Simulation summary

NaSnP [P63mc]
functional: PET-MAD-S 1.6 (machine-learned potential)
volume of the conventional unit cell: 151.4 Å³
number of formula units Z: 2

stishovite (SiO2)
functional: r²SCAN
unit-cell volume (6 atoms): 46.78 Å³

MoPtAl6 [#31]
functional: r²SCAN
cell volume V: 296.3 Å³
number of formula units Z: 2

Ca2MgF6 [#139]
functional: PBEsol+D3(BJ)
conventional cell volume (Z = 2): 213.2 Å³

Cu2Co3Ni3 [#115]
functional: EAM (force field)
unit cell volume: 89.63 Å³
number of formula units Z: 1

NiGa4 [#139]
functional: PET-OMat-S (machine-learned potential)
volume of the unit cell (Z = 2): 174.3 Å³

In2Ga3Al3As8 [#156]
functional: GGA-PBEsol
unit cell volume: 387.2 Å³
number of formula units Z: 1

La2ScAg3 [#123]
functional: r²SCAN
unit cell volume (6 atoms): 148.9 Å³

NaGdPd2F8 [#97]
functional: r²SCAN
cell volume (Z = 2): 323.3 Å³

Ta3TiW2C3 [#156]
functional: HSE
cell volume V: 117.8 Å³
number of formula units Z: 1
volume per atom: 13.09 Å³

Y2SnSe4 [#12]
functional: r²SCAN
volume of the conventional unit cell (Z = 2): 416.3 Å³
volume per atom: 29.74 Å³

TiSn2 [#140]
functional: r²SCAN
unit cell volume (12 atoms): 279.7 Å³

Hf2AlSiGe [#44]
functional: BLYP
unit cell volume: 183.2 Å³
number of atoms in the cell: 10

C12H12N2O3 [P-1]
functional: r²SCAN+rVV10
unit cell volume (58 atoms): 515.0 Å³

ScW2Re2C4 [#156]
functional: r²SCAN
unit cell volume (9 atoms): 99.18 Å³

SrPd3O6 [Cmmm]
functional: r²SCAN
unit cell volume (Z = 2): 242.4 Å³

O3-LiCoO2
functional: r²SCAN+rVV10
volume of the conventional unit cell (hexagonal axes, Z = 3): 94.32 Å³

LiAgAuTaTe4 [P222]
functional: GGA-PBEsol
conventional cell volume: 251.0 Å³
number of formula units Z: 1

ZrSn3Se8 [#166]
functional: r²SCAN+D3(BJ)
unit cell volume (hexagonal axes): 958.3 Å³
number of formula units Z: 3
volume per atom: 26.62 Å³

kieserite-type MgSeO4·H2O
functional: r²SCAN
unit cell volume (Z = 4): 386.3 Å³

B2 YMg [Pm-3m]
functional: r²SCAN
unit-cell volume: 55.42 Å³
number of atoms in the cell: 2

Lu3BiSb2O6 [#12]
functional: HSE
unit cell volume (Z = 2): 409.4 Å³
volume per atom: 17.06 Å³

Sr2YNbO6 [P21/c]
functional: r²SCAN
unit-cell volume: 281.8 Å³
number of formula units Z: 2

ZrSiO4 [#46]
functional: MACE-MPA-0 (machine-learned potential)
volume of the conventional unit cell: 626.0 Å³
number of formula units Z: 4

SrGeO3 [#2]
functional: r²SCAN+rVV10
unit-cell volume: 481.2 Å³
number of atoms in the cell: 30
volume per atom: 16.04 Å³

SnGeS2 [#14]
functional: r²SCAN+rVV10
volume of the conventional unit cell: 366.4 Å³
number of formula units Z: 4

K2Sc2Sb2S [#139]
functional: r²SCAN+rVV10
cell volume V (14 atoms): 420.3 Å³

β-YAl3
functional: r²SCAN
volume of the unit cell (hexagonal axes): 698.8 Å³
number of formula units Z: 9

LiMnAuTe2 [#156]
functional: r²SCAN+rVV10
unit-cell volume: 120.1 Å³
number of formula units Z: 1
volume per atom: 24.02 Å³

ZrSnO4 [#31]
functional: r²SCAN
volume of the conventional unit cell: 149.9 Å³
number of formula units Z: 2

Y3ZrO [#221]
functional: LDA
cell volume: 104.5 Å³
number of atoms in the cell: 5
volume per atom: 20.91 Å³

Fr2KYCl6 [#87]
functional: r²SCAN0
unit-cell volume: 703.8 Å³
number of formula units Z: 2